Crystal & Space group & Functional & Result \\
\hline
Ni$_{6}$Nb$_{2}$Ta$_{5}$ & R-3m, No. 166 & r²SCAN & unscreened Drude plasma energy 2.71 eV; lowest principal unscreened plasma frequency 2.59 eV; energy of the lowest plasmon mode 20.75 eV; localised surface plasmon Q factor (−ε$_{1}$/ε$_{2}$) for 633 nm light 0.16; solar absorptance of an opaque sample 36 %; T$_{lum}$ (film thickness 10 nm) 20 % \\
PdZnInGa & I4mm & r²SCAN & unscreened Drude plasma energy 7.11 eV; energy of the lowest plasmon mode 12.65 eV; localised surface plasmon Q factor (−ε$_{1}$/ε$_{2}$) for 633 nm light 0.61; solar absorptance of an opaque sample 27 %; T$_{lum}$ (film thickness 10 nm) 21 %; hyperbolic bandwidth 0.00 eV \\
ZnNi$_{4}$Y & Cmmm, No. 65 & r²SCAN & unscreened Drude plasma energy 4.48 eV; lowest principal unscreened plasma frequency 4.34 eV; energy of the lowest plasmon mode 13.44 eV; localised surface plasmon Q factor (−ε$_{1}$/ε$_{2}$) for 633 nm light 0.31; solar absorptance of an opaque sample 35 %; T$_{lum}$ (film thickness 10 nm) 23 % \\
Al$_{3}$CuRh$_{2}$ & Cmmm, No. 65 & r²SCAN & unscreened Drude plasma energy 5.60 eV; lowest principal unscreened plasma frequency 4.76 eV; energy of the lowest plasmon mode 19.51 eV; localised surface plasmon Q factor (−ε$_{1}$/ε$_{2}$) for 633 nm light 0.40; solar absorptance of an opaque sample 39 %; T$_{lum}$ (film thickness 10 nm) 43 % \\
Ta2Ga3Al3 & P-4m2 & r²SCAN & unscreened Drude plasma energy 2.02 eV; lowest principal unscreened plasma frequency 1.88 eV; energy of the lowest plasmon mode 17.94 eV; solar absorptance of an opaque sample 49 %; T$_{lum}$ (film thickness 10 nm) 15 %; hyperbolic bandwidth 0.00 eV \\
AcSbS & P4/nmm & r²SCAN+rVV10 & unscreened Drude plasma energy 4.97 eV; lowest principal unscreened plasma frequency 0.23 eV; energy of the lowest plasmon mode 12.48 eV; localised surface plasmon Q factor (−ε$_{1}$/ε$_{2}$) for 633 nm light 0.08; solar absorptance of an opaque sample 48 % \\
Ir$_{2}$RhMg$_{5}$ & Pbam, No. 55 & r²SCAN & unscreened Drude plasma energy 3.21 eV; lowest principal unscreened plasma frequency 2.54 eV; energy of the lowest plasmon mode 15.42 eV; localised surface plasmon Q factor (−ε$_{1}$/ε$_{2}$) for 633 nm light 0.38; solar absorptance of an opaque sample 37 %; T$_{lum}$ (film thickness 10 nm) 27 % \\
Ba5PbI4 & I4/m & r²SCAN+rVV10 & unscreened Drude plasma energy 2.77 eV; lowest principal unscreened plasma frequency 2.59 eV; energy of the lowest plasmon mode 10.01 eV; solar absorptance of an opaque sample 68 %; T$_{lum}$ (film thickness 10 nm) 64 %; hyperbolic bandwidth 0.00 eV \\